First-principles data

formula  symmetry  system  theory  remark  result  measured
fcc palladium  -  -  DFT (PBEsol)  doubtful  density of states within about 0.4 eV of the Fermi energy 1.620 states/eV per atom  -
ClCsGeI2  P4/mmm  -  rev-vdW-DF2  without LO-TO splitting  highest-frequency Γ mode without LO–TO splitting 75 cm⁻¹  -
thallium cadmium fluoride Tl2CdF4  P-3m1  -  HSE06 hybrid DFT  -  theoretical energy band gap 4.04 eV  -
zinc-blende ZnSe  F-43m  +1.5% biaxial strain in the (001) plane  GW (G0W0@PBE)  -  theoretical direct band gap 2.220 eV  unstrained ZnSe (cubic, F-43m): band gap 2.67 eV (300 K)
KLiSiF6  F-43m  -  r2SCAN meta-GGA  -  density ρ 2.84 g/cm^3; decomposition energy ΔEd (compound minus competing phases) 36 meV atom⁻¹; crystal binding energy relative to isolated atoms 4.74 eV atom⁻¹  -
RbAu  Cmcm  -  r2SCAN+rVV10  -  theoretical EP at the smallest direct gap 0.93 eV; theoretical blueshift of the optical absorption onset from the electronic band gap 0.04 eV  -
magnesium lead tin selenide MgPbSnSe3  P3m1  -  DFT (PBEsol)  -  volume per atom 25.2 Å^3/atom  -
3C-silicon carbide  F-43m  -  HSE06 hybrid DFT  -  theoretical energy band gap 2.25 eV  band gap 2.39 eV (3C, 298 K)
zinc-blende hafnium monocarbide  -  -  vdW-DF-cx  doubtful: the gap is so narrow that the bands may be inverted  electron effective mass 0.51 m_0  -
Cs3AlCl6  Fm-3m  -  r2SCAN meta-GGA  -  heat of formation -2.11 eV atom⁻¹  -
Ru2CrGe  Fm-3m  no spin  r2SCAN meta-GGA  -  density ρ 10.42 g/cm^3; crystal binding energy relative to isolated atoms 4.95 eV atom⁻¹; DOS(EF) 1.441 per eV per atom  -
Ti5MoSnB2  Pm  -  DFT (PBE)  -  volume per atom 14.7 Å^3/atom  -
magnesium platinum silicide Mg2PtSi  P63/mmc  -  r2SCAN meta-GGA  -  net spin moment 0.00 μB per atom  -
neodymium zinc titanium oxide Nd2ZnTiO6  P21/c  -  r2SCAN meta-GGA  -  density ρ 6.85 g/cm^3; decomposition energy ΔEd (compound minus competing phases) 0 meV atom⁻¹  -
Li2CdZnSb2  P-4m2  -  r2SCAN+rVV10  -  density ρ 5.47 g/cm^3; decomposition energy ΔEd (compound minus competing phases) 43 meV atom⁻¹; crystal binding energy relative to isolated atoms 2.38 eV atom⁻¹  -
KTO (KTaO3)  Pm-3m  -  WC  doubtful  directionally averaged hole effective mass (harmonic mean) 1.476 m_0  -
lead(II) sulfide (PbS)  P21/m  -  r2SCAN meta-GGA  -  density ρ 4.80 g/cm^3; crystal binding energy relative to isolated atoms 3.46 eV atom⁻¹  PbS (Fm-3m): cohesive energy 574.2 kJ/mol (standard enthalpy of atomisation at 298 K); PbS (rock salt, Fm-3m): density 7.6 g/cm³ (300 K)
strontium barium hafnium oxide SrBaHf2O6  P4/mmm  biaxially strained by +1.6% in the (110) plane, cell otherwise fixed  PBE0@PBE  -  theoretical direct band gap 6.239 eV  -
Zr2Ag intermetallic  I4/mmm  biaxially strained by +1.5% in the (001) plane, cell otherwise fixed  PET-OMat-S (machine-learned potential)  -  wavenumber of the lowest-lying optical phonon at the Brillouin zone centre (negative if imaginary) 102.1 cm⁻¹  -
CsPbSn4  P6/mmm  -  r2SCAN+rVV10  -  solar absorptance αs (flat surface) 35 %; −ε′/ε″ (633 nm) 0.92; reflectivity at 633 nm 64 %; light transmittance τv of a layer of thickness 10 nm under daylight illumination 40 %; difference in reflectivity between polarization directions at a wavelength of 633 nm 47 points; plasma frequency anisotropy ωp,mid/ωp,max along the principal axes 1  -
FeH2MnO4  Pmn21  -  r2SCAN meta-GGA  -  largest altermagnetic splitting between spin-up and spin-down bands 0.03 eV; average AM spin splitting 0.004 eV; E(lowest non-altermagnetic order) − E(lowest altermagnetic order) 0.0 meV per magnetic atom  -
lutetium thorium nitride LuThN2  I41/amd  -  r2SCAN meta-GGA  -  net spin moment 0.00 μB per atom  -
lanthanum cobalt germanide LaCo2Ge2  I4/mmm  -  DFT (PBEsol)  -  volume per atom 16.5 Å^3/atom  -
copper zinc tin sulfide (Cu2ZnSnS4)  Pm  -  r2SCAN meta-GGA  -  density ρ 4.72 g/cm^3; decomposition energy ΔEd (compound minus competing phases) 88 meV atom⁻¹; crystal binding energy relative to isolated atoms 3.53 eV atom⁻¹  Cu2ZnSnS4 (kesterite, I-4): density 4.547 g/cm³ (powder, X-ray density, X-ray diffraction)